DFT-r2SCAN predicts that hexagonal GdCo4B [P6/mmm] has a mean Bader basin volume (Gd) of 15.8 Å³, a mean Bader basin volume (Co) of 12.6 Å³ and a mean Bader basin volume (B) of 8.4 Å³.

DFT-r2SCAN gives rhombohedral Zr2CoZn3 [R-3m] a site moments (Zr) of 0.56 μB and a site moments (Co) of -1.73 μB.

HSE06 with spin–orbit coupling gives holes in monoclinic AgGeSbO5 [C2/c] (remark: The holes are so heavy that they may hop rather than move in bands, which the calculation assumes) a highest power factor over relaxation time (300 K) of 10 ×10¹⁰ W/(m K² s), a highest power factor over relaxation time (600 K) of 15 ×10¹⁰ W/(m K² s) and a highest power factor over relaxation time (900 K) of 15 ×10¹⁰ W/(m K² s).

r2SCAN+rVV10 gives C14H11NO4S [P-1] a quadrupole coupling size (S) of 5.71 MHz and a highest NQR line (S) of 2.86 MHz.

DFT-HSE06 predicts that vanadium substituting for Sn in orthorhombic BaSnS3 [Pnma] has a transition level above valence band (+1/0) of 0.17 eV, a transition level below conduction band (+1/0) of 1.52 eV, a transition level above valence band (0/-1) of 0.83 eV and a transition level below conduction band (0/-1) of 0.85 eV.

DFT-r2SCAN gives hexagonal SrZnOTe [P6_3mc] a formation energy of -1.83 eV/atom.

r2SCAN shifted to the HSE06 gap predicts that trigonal SrYb(OH)2Cl2 [P3m1] has a calculated onset above band gap of 0.19 eV, an onset of direct absorption at 10 per μm of 3.47 eV, a direct absorption at 589 nm of 0.00 per μm and an efficiency of an ideal solar cell 0.5 μm thick by direct absorption of 12.1 %.

r2SCAN+rVV10 predicts that P63/mmc MoTe2(0001) on P-3m1 BaMg2As2(0001) has a work of separation of 0.395 J/m², a shortest distance across of 3.17 Å and an interface dipole of 0.0520 eV.